We ran r2SCAN with HSE06 band edges on Mo_Ta in B-tantala (space group C2/c) and found that its number of unpaired electrons (q = +1) is 0.00, its number of unpaired electrons (q = 0) is 1, its number of unpaired electrons (q = -1) is 2, its number of unpaired electrons (q = -2) is 3 and its number of unpaired electrons (q = -3) is 2.

When Li on Mg's site in MgGe2O5 (space group P-1) is calculated with r2SCAN with HSE06 band edges (remark: further charges may be stable), the number of unpaired electrons (q = 0) is 1 and the number of unpaired electrons (q = -1) is 0.00.

We ran r2SCAN with HSE06 band edges on F_O in CsNbB₂O₆ (space group Pmn2₁) (site 2a: 0 0.94 0.39) (remark: further charges may be stable; Its formation energy is below zero at every Fermi level, so either the crystal takes up this defect in bulk, or a competing phase that would limit it isn't listed) and found that its number of unpaired electrons (q = +1) is 0.00 and its number of unpaired electrons (q = 0) is 1.

When V_S in Dy₄Te₃S₄ (space group C2/m) (on the 4g position, fractional coordinates 0, 0.28, 0) is calculated with r2SCAN+rVV10 with HSE06 band edges (remark: further charges may be stable), the number of unpaired electrons (q = +2) is 0.00, the number of unpaired electrons (q = +1) is 1, the number of unpaired electrons (q = 0) is 0.00 and the number of unpaired electrons (q = -2) is 0.00.

When Cu_Ag in Ag₂CuAsO₄ (space group P1) (site 1a: 0 0 0) is calculated with r2SCAN with HSE06 band edges, the number of unpaired electrons (q = +1) is 1 and the number of unpaired electrons (q = 0) is 0.00.

When Oᵢ in monoclinic lanthanum tantalate is calculated with r2SCAN with HSE06 band edges (remark: further charges may be stable), the number of unpaired electrons (q = +4) is 2, the number of unpaired electrons (q = +2) is 0.00, the number of unpaired electrons (q = +1) is 1, the number of unpaired electrons (q = 0) is 0.00 and the number of unpaired electrons (q = -2) is 0.00.

We ran r2SCAN with HSE06 band edges on N_O in Ba₂LaBiO₆ (space group C2/m) (crystallographic position 8j, x/a = 0.04, y/b = 0.26, z/c = 0.31) and found that its number of unpaired electrons (q = +3) is 0.00, its number of unpaired electrons (q = +2) is 1, its number of unpaired electrons (q = 0) is 1 and its number of unpaired electrons (q = -1) is 0.00.

We ran r2SCAN with HSE06 band edges on O vacancy in spinel ZnIn2O4 (space group Fd-3m) (remark: further charges may be stable) and found that its number of unpaired electrons (q = +2) is 0.00, its number of unpaired electrons (q = +1) is 1 and its number of unpaired electrons (q = 0) is 0.00.

We ran r2SCAN with HSE06 band edges on Cl_O in LiNbO3-type lithium tantalate (remark: further charges may be stable) and found that its number of unpaired electrons (q = +1) is 0.00 and its number of unpaired electrons (q = 0) is 1.

When Hᵢ in silver hexafluoroantimonate (space group Ia3̄) is calculated with r2SCAN with HSE06 band edges, the number of unpaired electrons (q = +1) is 0.00, the number of unpaired electrons (q = 0) is 1 and the number of unpaired electrons (q = -1) is 0.00.

We ran r2SCAN with HSE06 band edges on Ru vacancy in BiRuSe (space group P21/c) (remark: further charges may be stable) and found that its number of unpaired electrons (q = +1) is 1, its number of unpaired electrons (q = 0) is 0.00, its number of unpaired electrons (q = -1) is 1 and its number of unpaired electrons (q = -2) is 0.00.

When Oᵢ in lanthanum disilicate (space group C2/m) is calculated with r2SCAN with HSE06 band edges, the number of unpaired electrons (q = +2) is 0.00, the number of unpaired electrons (q = +1) is 1, the number of unpaired electrons (q = 0) is 0.00, the number of unpaired electrons (q = -1) is 1 and the number of unpaired electrons (q = -2) is 0.00.